Simulation summary

Mn3LiF7 (Cmcm) / r2SCAN+U / net spin moment: 0.00 μB/atom